{"formula": "Sr2GeS4", "sg": "Ama2", "xc": "r²SCAN+rVV10", "splitting of the top two valence bands [eV]": 0.00}
{"formula": "Ti2Pd2GaSb", "sg": "I-42d", "xc": "r²SCAN", "splitting of the top two valence bands [eV]": 0.00}
{"formula": "PbNaClF2", "sg": "Cmcm", "xc": "r²SCAN", "splitting of the top two valence bands [eV]": 0.08}
{"formula": "K4BaF6", "sg": "R-3c", "xc": "r²SCAN", "splitting of the top two valence bands [eV]": 0.00}
{"formula": "β-cadmium uranate", "xc": "r²SCAN", "splitting of the top two valence bands [eV]": 0.27}
{"formula": "Rb2AuI", "sg": "R-3m", "xc": "r²SCAN+rVV10", "splitting of the top two valence bands [eV]": 0.49}
{"formula": "CaAgCsCl4", "sg": "P2_1/m", "xc": "r²SCAN+rVV10", "splitting of the top two valence bands [eV]": 0.02}
{"formula": "LiCs2AsO4", "sg": "Cmc2_1", "xc": "r²SCAN", "splitting of the top two valence bands [eV]": 0.00}
{"formula": "Ag2PdBr4", "sg": "Cmce", "xc": "r²SCAN+rVV10", "splitting of the top two valence bands [eV]": 0.20}
{"formula": "K2TeSe2", "sg": "Cmc2_1", "xc": "r²SCAN+rVV10", "splitting of the top two valence bands [eV]": 0.41}
{"formula": "AuNa2H5", "sg": "I4mm", "xc": "r²SCAN", "splitting of the top two valence bands [eV]": 2.78}
{"formula": "CdK3Rb3Br8", "sg": "R-3m", "xc": "r²SCAN+rVV10", "splitting of the top two valence bands [eV]": 0.00}
{"formula": "AcNaS2", "sg": "I4_1/amd", "xc": "r²SCAN+rVV10", "splitting of the top two valence bands [eV]": 0.00}
{"formula": "CsKPH", "sg": "P3m1", "xc": "r²SCAN+rVV10", "splitting of the top two valence bands [eV]": 0.39}
{"formula": "MgZn2WN4", "sg": "I-42m", "xc": "r²SCAN", "splitting of the top two valence bands [eV]": 0.00}
{"formula": "SnGaInO5", "sg": "P2/m", "xc": "r²SCAN", "splitting of the top two valence bands [eV]": 0.00}
{"formula": "ScK2CsCl6", "sg": "R3", "xc": "r²SCAN+rVV10", "splitting of the top two valence bands [eV]": 0.01}
{"formula": "(C4H4N2)(C2I2F4)", "sg": "P-1", "xc": "r²SCAN+rVV10", "splitting of the top two valence bands [eV]": 0.08}
{"formula": "Al2SrAs2", "sg": "P6_3/mmc", "xc": "r²SCAN", "splitting of the top two valence bands [eV]": 1.25}
{"formula": "MgThAsN", "sg": "R-3m", "xc": "r²SCAN", "splitting of the top two valence bands [eV]": 0.00}
{"formula": "ZrTh2Ba3As6", "sg": "C2/m", "xc": "r²SCAN+rVV10", "splitting of the top two valence bands [eV]": 0.00}
{"formula": "AgSbH2Cl8", "sg": "C2/m", "xc": "r²SCAN+rVV10", "splitting of the top two valence bands [eV]": 0.34}
{"formula": "DyMoB4", "sg": "Pbam", "xc": "r²SCAN", "splitting of the top two valence bands [eV]": 0.00}
{"formula": "C16H13ClO3", "sg": "P-1", "xc": "r²SCAN+rVV10", "splitting of the top two valence bands [eV]": 0.01}